Computed values

- amorphous Si oxynitride with 51% N: r2SCAN+rVV10 (remark: a learned potential made the glass) density ρ 2.74 g cm⁻³
- NiPtNbO6 (P42nm): r2SCAN+U density ρ 7.40 g cm⁻³
- AuAsS (Pca21): rev-vdW-DF2 density ρ 7.61 g cm⁻³, energy relative to competing phases 8 meV atom⁻¹
- Ba2Ag (Pnma): r2SCAN+rVV10 density ρ 4.68 g cm⁻³
- Co2Mn3Cr3O16 (Cm): r2SCAN+U density ρ 4.83 g cm⁻³
- K2CuMn2(SH)S3 (Cm): r2SCAN meta-GGA density ρ 2.99 g cm⁻³, energy relative to competing phases 31 meV atom⁻¹, E<sub>coh</sub> per atom 3.61 eV per atom
- amorphous Y<sub>2</sub>O<sub>3</sub>-ZrO<sub>2</sub>-HfO<sub>2</sub> (24.6 mol% ZrO<sub>2</sub> and 21.5 mol% HfO<sub>2</sub>, balance Y<sub>2</sub>O<sub>3</sub>): r2SCAN+rVV10 (remark: a learned potential made the glass) density ρ 5.933 g cm⁻³, Young's modulus 121.949 GPa, avg. CN of cations 6.417, mean bond length ⟨d⟩ 2.248 Å, energy of formation from the elements -3.800 eV per atom
- Sr<sub>3</sub>Zn<sub>2</sub>Sn<sub>4</sub> (C2/m, #12): r2SCAN meta-GGA density ρ 5.65 g cm⁻³